DFT results

Fe5Al [Cmmm, orthorhombic] was studied in r2SCAN, where its unit-cell volume (12 atoms) equals 144.1 Å³. Within PBEsol, Sc2InF7 [Cmmm] is found to have a unit-cell volume (Z = 2) of 283.7 Å³.